Simulation summary

With r²SCAN+U, we obtain for PbRhPuO6 (P-31c, no. 163) a total magnetic moment per atom of 0.00 μ_B/atom. Calculations on the (11-20) surface of La3IrCd3 (R-3) with r2SCAN meta-GGA (remark: on (11−20), C next to La, H to Cd and La) yield an Ea(CH4(g) dissociative adsorption, r2SCAN) of 0.89 eV, a kinetic barrier to dissociation of surface-bound CH4 with the r2SCAN meta-GGA of 1.04 eV, a transition-state energy ETS for dissociative adsorption of CH4 (r²SCAN) of 0.89 eV and a DFT-r2SCAN energy of side-by-side CH4 dissociation products of 0.05 eV. With r2SCAN meta-GGA, we obtain for elpasolite Cs2KAlF6 (Fm-3m, no. 225) a m*_DOS (electrons) of 0.46 m_e, an effective density of states at the conduction band edge at 300 K of 7.8e+18 cm⁻³, a CB1–CB2 separation of 0.78 eV, a hole effective mass mp* of 27 m_e, a DOS effective mass m*_DOS (holes) of 45 m_e and a 300 K effective density of valence-band states NV of 7.6e+21 cm⁻³. Calculations on LaPt4NiGa2 (R-3m, no. 166) with PET-OMat-S (machine-learned potential) yield a formation energy per atom of -0.69 eV atom⁻¹. With r2SCAN meta-GGA, we obtain for La2CrO6 (C2/c) a phonon cut-off frequency ν_max of 991 cm-1, a frequency of the uppermost LO branch as q → 0 of 990 cm-1, an average phonon frequency ⟨ω⟩ of 346 cm-1, an equivalent Debye temperature for the first phonon frequency moment of 663 K, a maximum phonon gap of 362 cm-1 and an E_ZPE of 64.3 meV atom⁻¹. Calculations on CsSrVSe4 (P21/m) with r²SCAN+rVV10 yield a formation energy relative to the convex hull of 0.0 meV atom⁻¹, a cohesive energy per atom of 4.08 eV atom⁻¹ and a D_calc of 4.42 g/cm3. Calculations on Tutton's salt Rb2Cr(SO4)2·6H2O with r²SCAN+U yield a formation energy per atom of -1.46 eV atom⁻¹. Calculations on Im-3m Cr(100) on Pm-3m SrZrO3(100) with r²SCAN+rVV10 (remark: this method failed a lab check: work of separation) yield a W_sep of 2.40 J/m2. Calculations on FePd2Se2 (Ibam) with r2SCAN meta-GGA yield a density of states at the Fermi energy of 0.47 per eV per atom. Calculations on Ce2O(PO4)2 (Cmce, no. 64) with r2SCAN meta-GGA yield a formation energy relative to the convex hull of 0.0 meV atom⁻¹, a cohesive energy per atom of 6.14 eV atom⁻¹ and a D_calc of 3.98 g/cm3. With r²SCAN+rVV10, we obtain for the wurtzite silicon carbide (10-10) surface a specific surface energy of 2.83 J/m2. In experiments on SiC (phase not stated), the mean surface energy is 2.8 J/m² (ceramic). With HSE06 hybrid DFT, we obtain for Be5Te4Se (I-4, no. 82) a calculated energy gap of 2.76 eV.